Q: What does LDA give for PbMg2S3 [P-3m1]?
A: The electron effective mass is 0.38 m0.

Task: estimate the HSE06 result for AlRb3Se3 [C2/m].
Answer: calculated direct gap Eg^dir 3.32 eV and calculated band-gap energy (incl. SOC) 3.23 eV

Q: What does HSE06 give for MgCrSi2O6 [C2/c]?
A: The calculated band gap Eg is 3.62 eV.

Task: estimate the r²SCAN result for Cu3PdTi2 [C2/c].
Answer: mean Bader charge on titanium atoms 1.24 e, mean Bader charge on palladium atoms -1.05 e and mean Bader charge on copper atoms -0.48 e

Q: What does r²SCAN give for TaFePb2O6 [Pmm2] (+2% uniaxial deformation along [001]) (remark: not the ground state)?
A: The net magnetization is 0.50 μB/atom.

Task: estimate the PBEsol result for double perovskite PtCoLa2O6 (AFM, alternating (001) planes).
Answer: mass per unit volume 8.500 g/cm3 and average distance from each atom to its closest neighbor 2.097 Å

Q: What does r²SCAN give for Ga4IrRh3Ca2 [P-4m2]?
A: The 4p orbital population per Ga atom (occupied states) is 2.2 and the occupied Ga 4p band centre relative to EF is -3.07 eV.

Task: estimate the r²SCAN result for InNi2La2 [Pbam].
Answer: 5s orbital population per In atom (occupied states) 1.2, occupied In 5s band centre relative to EF -5.49 eV, 5p orbital population per In atom (occupied states) 2.1 and occupied In 5p band centre relative to EF -1.75 eV